DFT results

- K3H2F in Immm: r2SCAN+rVV10 cell volume (12 atoms) 246.5 Å³
- TbB3O6 in Pbcn: r2SCAN cell volume (40 atoms) 390.8 Å³
- ordered Mo0.25W0.75 in Ama2: PBE cell volume (16 atoms) 261.3 Å³
- Zn2HgCdSe4 in P3m1: PBEsol cell volume 202.6 Å³, number of atoms in the cell 8
- SeS in P1: HSE06+D3 cell volume 174.1 Å³, number of atoms in the cell 6, volume per atom 29.01 Å³
- YVO4 in I41/amd: r2SCAN cell volume (Z = 4) 320.1 Å³
- InIr2Nb2 in P4/mbm: r2SCAN cell volume 174.7 Å³, number of formula units Z 2, volume per atom 17.47 Å³
- SrLi2GeO4 in I-42m: PBE cell volume 194.1 Å³, number of formula units Z 2, volume per atom 12.13 Å³
- Zn2AuTi in P4/mmm: PBEsol cell volume 60.99 Å³, number of formula units Z 1
- Bi23MoAs8Te24 in Cm: r2SCAN+rVV10 cell volume (112 atoms) 3715 Å³, volume per atom 33.17 Å³
- Tl2ZrO3 in Pnma: r2SCAN cell volume 430.8 Å³, number of atoms in the cell 24
- RhPd3Sb2 in Ibam: r2SCAN cell volume (24 atoms) 426.2 Å³
- AlCu2Co2 in R-3m: MACE-MPA-0 (machine-learned potential) cell volume (hexagonal axes) 176.8 Å³, number of formula units Z 3, volume per atom 11.79 Å³
- LaOTe2 in Cmcm: r2SCAN+rVV10 cell volume 427.0 Å³, number of atoms in the cell 16, volume per atom 26.69 Å³
- Rb2GeClBr3 in Immm: MACE-MPA-0 (machine-learned potential) cell volume (14 atoms) 520.1 Å³
- ZrTi2CrN4 in P2/m: PBEsol cell volume 77.99 Å³, number of atoms in the cell 8